First-principles data

[r2SCAN] NbMnAs2 (Pnma): mean atomic volume = 17 Å³/atom
[r2SCAN] Ca3MgIn3 (C2/m): Ca 3d partial density of states at the Fermi level per eV per Ca atom = 0.48, In 5s partial density of states at the Fermi level per eV per In atom = 0.033, In 5p partial density of states at the Fermi level per eV per In atom = 0.89
[r2SCAN] CaAu4Ga2Sn (R-3m): number of electrons in occupied 5s states per Sn atom = 1.7, occupied Sn 5s band center relative to the Fermi level = -6.93 eV, number of electrons in occupied 5p states per Sn atom = 2.7, occupied Sn 5p band center relative to the Fermi level = -3.25 eV
[r2SCAN] BiCuO3 (Pnma), (001) surface plane, terminated by Bi (out of Bi2Cu2), with 2 O, O, BiCu2 (out of Bi2Cu2) and O beneath, from the bulk band edges: surface ionization potential = 3.8 eV
[r2SCAN] BaIr2GeB (I4mm): ⟨V_Bader⟩(Ba) = 25.9 Å3, ⟨V_Bader⟩(Ir) = 20.6 Å3, ⟨V_Bader⟩(Ge) = 19.9 Å3, ⟨V_Bader⟩(B) = 10.6 Å3
[r2SCAN+rVV10] KIrP (Cmce), (100) surface plane: electron work function = 1.6 eV
[optB86b-vdW] ZrSeS (P3m1): calculated minimum direct energy gap = 1.20 eV
[PBEsol] Fe5Co3Pd2 (P4/mmm), (101) surface, 10.8 Å film: magnetic moment per atom = 2.0 Bohr magnetons per atom